* TeO₂ (#15), F on the O site: r2SCAN+rVV10 with HSE06 band edges (remark: further charges may be stable) zero phonon line (hole capture at charge -1) 2.42 eV, relaxation energy (hole capture at charge -1) 0.85 eV, mean phonon energy (hole capture at charge -1) 39 meV, classical barrier to nonradiative capture (hole capture at charge -1) 0.73 eV, emission peak if radiative (hole capture at charge -1) 1.57 eV, emission width at 300 K (hole capture at charge -1) 0.54 eV
* Mg₆GaSi₂ (#71): r2SCAN interband ε2 (0.5 eV) 95, interband ε2 (0.75 eV) 61, interband ε2 (1 eV) 44, interband ε2 (1.25 eV) 38, interband ε2 (1.5 eV) 37, interband ε2 (2 eV) 26
* α-Na₂CuP₂O₇: r2SCAN+U energy above hull 0.0 meV/atom, density 3.13 g/cm³
* NbMo₃S₄Se₄ (#25), Br on the S site (next to 3 Mo), sublattice concentration 1/16: rVV10 substitution energy 0.52 eV
* Al₄N₂PAs (#156): PET-OMat-S (machine-learned potential) lowest optical phonon at the zone centre (negative if imaginary) 75.55 cm⁻¹
* 1T-TiSeS (#156): r2SCAN+rVV10 permittivity at 633 nm (ε1) -3.1, permittivity at 633 nm (ε2) 13
* Ac₄PdO₇ (#12): r2SCAN+SOC valence spin splitting 0.00 meV, valence spin splitting coefficient α 0.00 eV Å, conduction spin splitting 0.00 meV, conduction spin splitting coefficient α 0.00 eV Å
* Ba6TeSe3S2 (C2/m): r2SCAN+rVV10 rms displacement along one axis at 298 K (Ba) 0.105 Å, rms displacement along one axis at 298 K (Te) 0.102 Å, rms displacement along one axis at 298 K (Se) 0.107 Å, rms displacement along one axis at 298 K (S) 0.111 Å
* AgPoF6 (Fm-3m): r2SCAN volume 20.4 Å³ per atom
* Nb(110)/Ba₃P₂O₈(0001): r2SCAN+rVV10 shortest distance across 2.07 Å, interface dipole 3.50 eV
* ScCu₂P₂ (#164): r2SCAN states at the Fermi level 0.40 per eV per atom
* RbCs₄AuP₂ (#166): HSE06 lowest optical phonon at the zone centre (negative if imaginary) 26.80 cm⁻¹